DFT results

Calculations on hexagonal LaYPd₄Ge₂ [#187] with r2SCAN meta-GGA yield a per-atom electron population of the occupied Pd(4d) states of 9.3, a centroid of the occupied Pd 4d PDOS (EF = 0) of -3.50 eV, a per-atom electron population of the occupied Ge(4s) states of 1.4, a centroid of the occupied Ge 4s PDOS (EF = 0) of -9.06 eV, a per-atom electron population of the occupied Ge(4p) states of 3.0 and a centroid of the occupied Ge 4p PDOS (EF = 0) of -3.14 eV. Calculations on monoclinic Mn₃Ga₂Al₂ [#12] with r2SCAN meta-GGA yield a per-atom electron population of the occupied Al(3p) states of 2.3 and a centroid of the occupied Al 3p PDOS (EF = 0) of -4.06 eV. With r2SCAN meta-GGA, we obtain for orthorhombic Sr₃ZrF₁₀ [#63] a per-atom electron population of the occupied Zr(4d) states of 1.5, a DOS-weighted average of E − E_VBM over occupied Zr 4d states of -2.90 eV, a per-atom electron population of the occupied F(2p) states of 5.7 and a DOS-weighted average of E − E_VBM over occupied F 2p states of -1.43 eV. Calculations on monoclinic Tl₂BaPbCl₆ [#14] with r2SCAN+rVV10 yield a per-atom electron population of the occupied Tl(6s) states of 2.0, a DOS-weighted average of E − E_VBM over occupied Tl 6s states of -2.92 eV, a per-atom electron population of the occupied Tl(6p) states of 0.8, a per-atom electron population of the occupied Ba(5p) states of 6.0, a DOS-weighted average of E − E_VBM over occupied Ba 5p states of -11.03 eV and a per-atom electron population of the occupied Pb(6s) states of 2.0. With r2SCAN meta-GGA, we obtain for hexagonal Er₂NiAs₂ [#194] a per-atom electron population of the occupied Er(5d) states of 2.1, a per-atom electron population of the occupied Ni(3d) states of 9.0, a centroid of the occupied Ni 3d PDOS (EF = 0) of -1.74 eV, a per-atom electron population of the occupied As(4s) states of 1.5, a centroid of the occupied As 4s PDOS (EF = 0) of -11.35 eV and a per-atom electron population of the occupied As(4p) states of 3.9. Calculations on AgAlSbS4 [Imma] with r2SCAN meta-GGA yield a per-atom electron population of the occupied Ag(4d) states of 9.8, a centroid of the occupied Ag 4d PDOS (EF = 0) of -3.61 eV, a per-atom electron population of the occupied Al(3p) states of 1.7, a per-atom electron population of the occupied Sb(5s) states of 1.7, a centroid of the occupied Sb 5s PDOS (EF = 0) of -9.11 eV and a per-atom electron population of the occupied Sb(5p) states of 2.3. With r2SCAN meta-GGA, we obtain for CsLuCr2O8 [P-3m1] a per-atom electron population of the occupied Cs(5p) states of 6.0, a DOS-weighted average of E − E_VBM over occupied Cs 5p states of -5.48 eV, a per-atom electron population of the occupied Lu(5d) states of 1.1, a DOS-weighted average of E − E_VBM over occupied Lu 5d states of -2.75 eV, a per-atom electron population of the occupied Lu(4f) states of 14 and a DOS-weighted average of E − E_VBM over occupied Lu 4f states of -1.46 eV. With r2SCAN meta-GGA, we obtain for Pt3Pb2Se2 [Cmcm] a per-atom electron population of the occupied Pt(5d) states of 8.9, a centroid of the occupied Pt 5d PDOS (EF = 0) of -3.15 eV, a per-atom electron population of the occupied Pb(6s) states of 1.9, a centroid of the occupied Pb 6s PDOS (EF = 0) of -8.27 eV, a per-atom electron population of the occupied Pb(6p) states of 2.0 and a centroid of the occupied Pb 6p PDOS (EF = 0) of -3.47 eV. Calculations on monoclinic Na₂Cd₂PoO₆ [#12] with r2SCAN meta-GGA yield a per-atom electron population of the occupied Cd(4d) states of 9.9, a DOS-weighted average of E − E_VBM over occupied Cd 4d states of -6.44 eV, a per-atom electron population of the occupied Po(6p) states of 1.4, a DOS-weighted average of E − E_VBM over occupied Po 6p states of -4.34 eV, a per-atom electron population of the occupied O(2p) states of 5.1 and a DOS-weighted average of E − E_VBM over occupied O 2p states of -2.00 eV. Calculations on hexagonal LaScGa₄ [#191] with r2SCAN meta-GGA yield a per-atom electron population of the occupied Ga(4s) states of 1.0, a centroid of the occupied Ga 4s PDOS (EF = 0) of -7.23 eV, a per-atom electron population of the occupied Ga(4p) states of 2.2 and a centroid of the occupied Ga 4p PDOS (EF = 0) of -3.30 eV. With r2SCAN meta-GGA, we obtain for cubic Ta₁₅W [#221] a per-atom electron population of the occupied Ta(5d) states of 4.0, a centroid of the occupied Ta 5d PDOS (EF = 0) of -1.75 eV, a per-atom electron population of the occupied W(5d) states of 5.0 and a centroid of the occupied W 5d PDOS (EF = 0) of -1.97 eV. Calculations on K3Co2Cl2F5 [Imm2] with r2SCAN+U yield a per-atom electron population of the occupied K(3p) states of 6.0, a DOS-weighted average of E − E_VBM over occupied K 3p states of -11.27 eV, a per-atom electron population of the occupied Co(3d) states of 7.2, a DOS-weighted average of E − E_VBM over occupied Co 3d states of -2.23 eV, a per-atom electron population of the occupied Cl(3p) states of 5.7 and a DOS-weighted average of E − E_VBM over occupied Cl 3p states of -1.46 eV.